Computed values

| Compound | Symmetry | Method | Result |
|---|---|---|---|
| NbO | #221 | DFT (LDA) | min. optical phonon freq. at Γ (imag. as negative) 172.5 cm-1 |
| PtIrTi₆ | #200 | DFT-r2SCAN | CIE L* 83; a* value -2; CIELAB b* 11; C* (CIELAB color) 11 |